First-principles data

Sc2FeZn4Ge2 (space group I4/mmm)
functional: GAM
unit cell volume (Z = 2): 319.7 Å³
volume per atom: 17.76 Å³

AlHF2 (space group Cc)
functional: DFT (r2SCAN)
unit cell volume: 162.6 Å³
number of formula units Z: 4

CsKAgInCl6 (space group P4/nmm)
functional: PET-OMat-S (machine-learned potential)
unit cell volume (20 atoms): 610.6 Å³

Ta2BC (space group Pmmn)
functional: DFT (r2SCAN)
unit cell volume: 179.4 Å³
number of formula units Z: 4

Ti4AgAl5 (space group P4/mmm)
functional: hybrid DFT (HSE06)
unit cell volume: 161.2 Å³
number of formula units Z: 1

Ca6SO2Cl6 (space group P-31m)
functional: vdW-DF-cx
unit cell volume: 331.2 Å³
number of atoms in the cell: 15

BaCa2PBi (space group P4mm)
functional: DFT (PBEsol)
unit cell volume: 185.5 Å³
number of formula units Z: 1

Cd4S3Se (space group Pmn2_1)
functional: hybrid DFT (HSE06)
unit cell volume: 421.3 Å³
number of formula units Z: 2